DFT results

With derived from AMSET without the carriers' screening of phonons (r2SCAN's bands fitted to HSE06's, with spin-orbit coupling), and from the phonons' Boltzmann equation (r2SCAN+rVV10), we obtain for orthorhombic ordered CdTe0.25Se0.75 [Pmm2] a peak figure of merit with electrons at 300 K for the calculated lattice of 0.0212.